Calculated properties

Within r2SCAN+U, Co3O8Sr2 (P-1) (remark: the magnetic order is undecided) is found to have a net magnetic moment of 0.00 μB per formula unit.